| crystal | space group | theory | result |
|---|---|---|---|
| Fe2Pr2O3S2 | I4/mmm | r2SCAN | Neel temperature without 4f moments 118 K; mean field temperature without 4f moments 295 K; Curie Weiss temperature without 4f moments -78 K; magnon bandwidth 52 meV; fastest magnon speed 15 km/s |
| Tb2CuS2O12H4 | P21/c | r²SCAN+U | Neel temperature without 4f moments 7.7 K; mean field temperature without 4f moments 16 K; Curie Weiss temperature without 4f moments -19 K |